According to r²SCAN+rVV10, monoclinic Rb₃Pu₂ZrSe₆ (rubidium plutonium zirconium selenide) (C2/m) has an energy above hull of 12 meV/atom, a cohesive energy of 4.41 eV/atom, a states at Fermi level of 0.49 per eV per atom, an unenhanced Sommerfeld coefficient of 13.8 mJ/(mol K²), a density of 6.01 g/cm³ and a formation energy with spin-orbit coupling of -1.711 eV/atom.